Computed values

Calculations on ZnNi9O10 (No. 2) (300 K) with r2SCAN+U yield a median free path of the heat carriers of 94 nm, a median group velocity of heat-carrying phonons of 3.6 km/s and a median lifetime of the phonons responsible for heat conduction of 21 ps.
With r2SCAN, we obtain for Cd4ZnO5 (No. 79) an energy above the ground-state hull of 51 meV per atom, a cohesive energy of 3.28 eV per atom and a density ρ of 7.96 g/cm^3.
With r2SCAN, we obtain for BaLaIn (No. 129) a local magnetic moment on La of 0.13 Bohr magnetons and a local magnetic moment on In of -0.07 Bohr magnetons.
Calculations on zinc-blende GeSi with r2SCAN+rVV10 yield an elastic shear modulus of 64 GPa and a Young's modulus of elasticity of 154 GPa.